Computed values

cassiterite (SnO2), Zn(Sn)-F(O) pair by r2SCAN => E_rel (lowest found at r = 3.61 Å, q = -1, zero at the nearest pair) 0.77 eV, E_rel (lowest found at r = 3.81 Å, q = -1, zero at the nearest pair) 0.80 eV, E_rel (lowest found at r = 4.26 Å, q = -1, zero at the nearest pair) 0.85 eV, E_rel (lowest found at r = 4.67 Å, q = -1, zero at the nearest pair) 0.68 eV, E_rel (lowest found at r = 4.83 Å, q = -1, zero at the nearest pair) 0.79 eV
wurtzite ZnO, Si(Zn)-N(O) pair by r2SCAN => E_rel (lowest found at r = 3.23 Å, q = +1, zero at the nearest pair) 0.76 eV, E_rel (lowest found at r = 3.79 Å, q = +1, zero at the nearest pair) 0.76 eV, E_rel (lowest found at r = 4.57 Å, q = +1, zero at the nearest pair) 0.82 eV